Simulation summary

PbAl2SiO6 in C2/c was studied in r²SCAN, where its mean Bader basin volume (Pb) equals 22.4 Å³, its mean Bader basin volume (Al) equals 3.6 Å³, its mean Bader basin volume (Si) equals 2.7 Å³ and its mean Bader basin volume (O) equals 17.4 Å³.
Within r²SCAN, Hf3PtAl3Ge2 in P-62m is found to have a mean Bader basin volume (Hf) of 15.2 Å³, a mean Bader basin volume (Pt) of 31.7 Å³, a mean Bader basin volume (Al) of 8.4 Å³ and a mean Bader basin volume (Ge) of 26.1 Å³.
Sc$_4$HfIr$_5$ in P4/mmm, No. 123 was studied in r²SCAN, where its mean Bader basin volume (Sc) equals 9.6 Å³, its mean Bader basin volume (Hf) equals 11.9 Å³ and its mean Bader basin volume (Ir) equals 23.6 Å³.
Ba$_2$UO$_5$ in C2/c, No. 15 was studied in r²SCAN, where its mean Bader basin volume (Ba) equals 25.1 Å³, its mean Bader basin volume (U) equals 14.6 Å³ and its mean Bader basin volume (O) equals 16.3 Å³.
FrRbAu$_4$P$_2$ in I$\bar{4}$m2, No. 119 was studied in r2SCAN+rVV10, where its mean Bader basin volume (Fr) equals 45.8 Å³, its mean Bader basin volume (Rb) equals 32.8 Å³, its mean Bader basin volume (Au) equals 32.9 Å³ and its mean Bader basin volume (P) equals 22.7 Å³.
Heusler Rh$_2$MnSi was studied in r²SCAN, where its mean Bader basin volume (Rh) equals 15.9 Å³, its mean Bader basin volume (Mn) equals 9.4 Å³ and its mean Bader basin volume (Si) equals 11.4 Å³.
SbO$_2$ in Pnna, No. 52 was studied in r²SCAN, where its mean Bader basin volume (Sb) equals 13.2 Å³ and its mean Bader basin volume (O) equals 13.1 Å³.
Within r²SCAN, Mg$_5$VRh$_6$ in Cmmm, No. 65 is found to have a mean Bader basin volume (Mg) of 5.1 Å³, a mean Bader basin volume (V) of 9.7 Å³ and a mean Bader basin volume (Rh) of 23.1 Å³.